Task: estimate the r2SCAN result for the complex formed by Si replacing Hf and Si replacing Hf in m-HfO$_2$ (remark: some electrons of Si_Hf–Si_Hf(-4) may be the host's own; Si_Hf–Si_Hf(-4) may not be converged; some electrons of Si_Hf(-2) may be the host's own).
Answer: binding energy E$_b$ (Si$_\text{Hf}$[2−] + Si$_\text{Hf}$[2−] -> (Si$_\text{Hf}$-Si$_\text{Hf}$)[4−], isolated defects minus complex) -0.37 eV

Task: estimate the r²SCAN+rVV10 result for monoclinic In$_2$Se$_2$S (C2/m, monoclinic).
Answer: rms vibrational amplitude of In in the a direction at 298 K 0.147 Å, square root of the b-axis mean-square displacement of In at 298 K 0.109 Å, rms vibrational amplitude of indium in the c direction at 298 K 0.115 Å, rms vibrational amplitude of Se in the a direction at 298 K 0.135 Å, square root of the b-axis mean-square displacement of Se at 298 K 0.111 Å and rms vibrational amplitude of selenium in the c direction at 298 K 0.114 Å

Q: What does r2SCAN give for a dilute B solute on C's site in Ta2GaC MAX phase (P63/mmc) (remark: with a chemical potential of -1.09 eV for the replaced atom)?
A: The ΔH$_{sol}$ (elemental solute reference) is -1.13 eV.

Task: estimate the r²SCAN+U result for the (11-23) surface of BiCr3(BO3)4 (R32) (ending in O (out of BO) over half a plane of O and Cr and, on the other side, ending in 2 O over half a plane of O, B (out of BO) and 2 Cr).
Answer: mean specific surface energy 1.26 J m-2, height of occupied surface states above the valence-band maximum (VBM) 0.35 eV, E$_{CBM}$ − E$_{SS}$ (lowest unoccupied surface state) 1.19 eV and average of the principal surface stresses (mean of both faces, tension positive) 0.7 N/m

Task: estimate the SCAN result for orthorhombic Tl$_2$Nb$_2$O$_7$ (I2$_1$2$_1$2$_1$, orthorhombic).
Answer: density 7.75 g/cm^3

Task: estimate the r²SCAN+rVV10 result for the (001) face of orthorhombic SiAsSe (Pnna, orthorhombic).
Answer: surface ionisation energy 5.9 eV

Task: estimate the r²SCAN + spin-orbit coupling result for electrons in Mg2GeS4 (Pnma).
Answer: Seebeck coefficient S at T = 900 K and doping concentration 1e+18 cm⁻³ -649 uV/K, Seebeck coefficient S at T = 900 K and doping concentration 1e+19 cm⁻³ -451 uV/K, Seebeck coefficient S at T = 900 K and doping concentration 1e+20 cm⁻³ -258 uV/K and Seebeck coefficient S at T = 900 K and doping concentration 1e+21 cm⁻³ -89 uV/K

Task: estimate the r2SCAN result for rhombohedral ordered GaP$_{0.125}$As$_{0.875}$ (R3m, rhombohedral).
Answer: density 5.153 g/cm^3, average nearest-neighbor distance ⟨d$_{NN}$⟩ 2.434 Å, lattice parameter a 3.988 Å, c lattice constant 78.14 Å and average distance from the Ga site to its 4 nearest neighbors 2.442 Å

When AgInSe2 (I-42d) is measured, the band gap is 1.24 eV (chalcopyrite, direct).
Q: What does r2SCAN give for chalcopyrite AgInSe$_2$ (I$\bar{4}$2d, tetragonal)?
A: The calculated VBM–CBM gap is 0.4 eV.

Task: estimate the r2SCAN result for trigonal CaYPt$_2$P$_2$ (P$\bar{3}$m1, trigonal).
Answer: bulk elastic modulus 115 GPa

Q: What does r²SCAN+rVV10 with HSE06 band edges give for GaS/MoSTe bilayer?
A: The conduction band offset ΔE$_c$ (positive if lower in MoSTe) is -0.261 eV.

Task: estimate the PBEsol result for rhombohedral Sc$_3$Y$_2$Al$_2$N$_7$ (R$\bar{3}$m, rhombohedral).
Answer: softest optical mode frequency at q = 0 (negative if unstable) 74.25 1/cm